According to HSE06 with r²SCAN's spin-orbit shift, the 2D heterostructure ZrS3/Bi2Te3 has a calculated band gap of ZrS3 of 2.01 eV.